First-principles data

Ga4InP2N2Sb [Cm], at a pressure of 5 GPa / r²SCAN / longest Sb bond length in the first coordination shell: 2.570 Å / ΔV/V: -4.685 %